{"formula": "MnFe3In4O12", "sg": "Pmma, No. 51", "xc": "LDA+U", "twist of the spin spiral, by the generalised Bloch theorem [° per nm]": 225}